DFT results

* C4H2CoN2O5S (P21, monoclinic): r2SCAN+rVV10 shifted to the HSE06 gap threshold energy for direct absorption of 1 per micrometer 3.35 eV, calculated excess of the optical onset over the energy gap 0.04 eV, threshold energy for direct absorption of 10 per micrometer 3.49 eV, direct optical absorption coefficient α at λ = 589 nm 0.00 per μm, ideal PCE at 0.5 μm absorber thickness (direct transitions only) 1.9 %